First-principles data

crystal  space group  system  theory  remark  result
BaPbS2O8  Pmc2_1  -  r2SCAN shifted to the HSE06 gap+SOC  -  zero-frequency electronic refractive index 1.79; electronic contribution to the dielectric constant 3.21; refractive index at 589 nm 1.82; double refraction at long wavelengths 0.020; 589 nm birefringence 0.021; Abbe value 47
Mg0.3125Zn0.6875O–Mg0.375Cd0.0625Zn0.5625O heterointerface, strained to ZnO (0001)  -  -  HSE06+SOC  -  CBO (second layer relative to the first layer) -0.109 eV; theoretical band gap Eg of the first layer 3.149 eV; theoretical band gap Eg of the second layer 3.101 eV
Al4As2O9  Pbam  holes  HSE06+SOC  -  Seebeck coefficient at 900 K and a carrier concentration of 1e+18 cm⁻³ 834 uV/K; Seebeck coefficient at 900 K and a carrier concentration of 1e+19 cm⁻³ 636 uV/K; Seebeck coefficient at 900 K and a carrier concentration of 1e+20 cm⁻³ 437 uV/K; Seebeck coefficient at 900 K and a carrier concentration of 1e+21 cm⁻³ 236 uV/K
C10H4Br2O3  P21/c  -  r2SCAN+rVV10  -  E_hull 310 meV atom⁻¹; atomisation energy per atom 5.32 eV/atom; mass density 2.40 g cm⁻³
tetragonal MoB(001)/cubic TiN(100) junction  -  -  r2SCAN+rVV10  -  work of separation W_sep 3.43 J/m^2; shortest interatomic distance across the interface 2.16 Å; Φ(film) − Φ(substrate) 1.98 eV
Zn3Hg2Cd3S8  P3m1  -0.5% uniaxial deformation along [0001]  Stillinger-Weber (force field)  -  ΔE vs. the undeformed cell 0.183 meV atom⁻¹; uniaxial stress (+ tensile, − compressive) -0.518 GPa
Si7CGe6  R3  Ga substituting for Si (site 2 of 3), 1 in 14  rVV10  doubtful: it includes the strain energy of another functional's geometry  substitution energy E_sub 0.20 eV
C14H10CuN2O8  P-1  -  r2SCAN+rVV10  -  opposite-spin valence band edge below the VBM 0.58 eV; absolute difference between majority- and minority-spin CBM energies 0.00 eV
C12H14BrCuN2  P-1  -  HSE06 hybrid DFT  -  theoretical minimum direct energy gap 2.95 eV; theoretical band gap including spin-orbit coupling 2.93 eV
Ca4SbTe2Br  Cccm  -  r2SCAN meta-GGA  -  formation energy -1.78 eV/atom
ZnScGe2  I4/mmm  -  r2SCAN meta-GGA  metallic, and in good metals electrons carry most of the heat  B/G 1.85; longitudinal acoustic velocity 4.93 km s⁻¹; S-wave velocity VS 2.77 km s⁻¹; Debye-averaged speed of sound 3.08 km s⁻¹; Debye temperature θD 355 K; amorphous limit of the lattice thermal conductivity 0.87 W m⁻¹ K⁻¹
C26H29HgNO3  P1  -  r2SCAN+rVV10  -  elastic stiffness constant C45 1.9 GPa; elastic stiffness constant C46 0.5 GPa; elastic stiffness constant C56 -0.4 GPa